Q: What does r2SCAN+rVV10 give for tetragonal TiAl(110)/cubic BeSe(110)?
A: The closest atomic contact across the interface is 2.41 Å and the interface dipole Δ is -0.0173 eV.

Task: estimate the r2SCAN+rVV10 result for Im-3m Fe(110) on 4H SiC(10-10).
Answer: closest atomic contact across the interface 2.02 Å and interface dipole Δ 0.178 eV

Task: estimate the r2SCAN+rVV10 result for P63/mmc RhTe(10-10) on I41md NbP(001).
Answer: closest atomic contact across the interface 2.44 Å

Q: What does r2SCAN+rVV10 give for hexagonal BaAg5(10-10)/rhombohedral GeSb2Te4(0001)?
A: The closest atomic contact across the interface is 2.72 Å.

Q: What does r2SCAN+rVV10 give for I4/mmm Hf3Te2(001) on P63/mmc SrCuAs(10-10)?
A: The closest atomic contact across the interface is 2.48 Å and the interface dipole Δ is 0.43 eV.

Q: What does r2SCAN+rVV10 give for orthorhombic Mo2C(111)/K2NiF4-type Ba2ZrS4(001)?
A: The closest atomic contact across the interface is 2.45 Å and the interface dipole Δ is 1.16 eV.

Task: estimate the r2SCAN+rVV10 result for hexagonal WB2(0001)/monoclinic CaGa4O7(20-1).
Answer: closest atomic contact across the interface 1.99 Å and interface dipole Δ 1.10 eV

Task: estimate the r2SCAN+rVV10 result for Fm-3m ScSe(100) on P63cm YInO3(10-10).
Answer: closest atomic contact across the interface 1.87 Å and interface dipole Δ 0.168 eV

Task: estimate the r2SCAN+rVV10 result for cubic NbC(100)/tetragonal GeO2(100).
Answer: closest atomic contact across the interface 2.06 Å and interface dipole Δ -2.16 eV

Task: estimate the r2SCAN+rVV10 result for rhombohedral Bi(0001)/hexagonal BN(0001).
Answer: closest atomic contact across the interface 3.60 Å and interface dipole Δ 0.320 eV

Q: What does r2SCAN+rVV10 give for hexagonal Mg(0001)/B1 LiF(100)?
A: The closest atomic contact across the interface is 3.11 Å and the interface dipole Δ is 0.718 eV.

Q: What does r2SCAN+rVV10 give for hexagonal AlB2(10-11)/orthorhombic Sc2Te3(001)?
A: The closest atomic contact across the interface is 2.39 Å and the interface dipole Δ is -0.09 eV.

Task: estimate the r2SCAN+rVV10 result for rhombohedral PtTe(0001)/tetragonal HgCdTe2(001) [zincblende (100)].
Answer: closest atomic contact across the interface 3.19 Å and interface dipole Δ -0.10 eV

Task: estimate the r2SCAN+rVV10 result for tetragonal Co2B(110)/monoclinic HfO2(11-1).
Answer: closest atomic contact across the interface 1.90 Å and interface dipole Δ 0.68 eV

Q: What does r2SCAN+rVV10 give for tetragonal YSi2(001)/half-Heusler YPtSb(110)?
A: The closest atomic contact across the interface is 2.42 Å and the interface dipole Δ is 0.86 eV.

Task: estimate the r2SCAN+rVV10 result for face-centered cubic Au(110)/tetragonal ZnSiAs2(101).
Answer: closest atomic contact across the interface 2.33 Å and interface dipole Δ 0.378 eV